Simulation summary

a-As50Se34Te16 | r2SCAN+rVV10 (remark: a learned potential made the glass; this method failed its lab check; its conductivities tend to be low) | κAF at 300 K: 0.142 W/(m·K) | thermal diffusivity a (T = 300 K): 0.106 mm²/s
amorphous Hf52Sc48 oxynitride with 29% N | r2SCAN+rVV10 (remark: a learned potential made the glass; this method failed its lab check; its conductivities tend to be low) | κAF at 300 K: 0.851 W/(m·K) | thermal diffusivity a (T = 300 K): 0.342 mm²/s
a-As29In17Se54 | r2SCAN+rVV10 (remark: a learned potential made the glass; this method failed its lab check; its conductivities tend to be low) | κAF at 300 K: 0.166 W/(m·K) | thermal diffusivity a (T = 300 K): 0.118 mm²/s
amorphous Ge13Sb7Se80 | r2SCAN+rVV10 (remark: a learned potential made the glass; this method failed its lab check; its conductivities tend to be low) | κAF at 300 K: 0.132 W/(m·K) | thermal diffusivity a (T = 300 K): 0.102 mm²/s
a-Hf0.91Sc0.09OxNy (N/(N+O) = 0.29) | r2SCAN+rVV10 (remark: a learned potential made the glass; this method failed its lab check; its conductivities tend to be low) | κAF at 300 K: 0.828 W/(m·K) | thermal diffusivity a (T = 300 K): 0.333 mm²/s
a-La0.8Zr0.13Hf0.07O1.6 | r2SCAN+rVV10 (remark: a learned potential made the glass; this method failed its lab check; its conductivities tend to be low) | κAF at 300 K: 0.756 W/(m·K) | thermal diffusivity a (T = 300 K): 0.349 mm²/s
amorphous Si89B11 at 2.267 g/cm³ | r2SCAN+rVV10 (remark: a learned potential made the glass; this method failed its lab check; its conductivities tend to be low) | κAF at 300 K: 0.756 W/(m·K) | thermal diffusivity a (T = 300 K): 0.440 mm²/s
a-C0.95H0.05 (mass density 2.440 g cm⁻³) | r2SCAN+rVV10 (remark: a learned potential made the glass; this method failed its lab check; its conductivities tend to be low) | κAF at 300 K: 1.93 W/(m·K) | thermal diffusivity a (T = 300 K): 1.03 mm²/s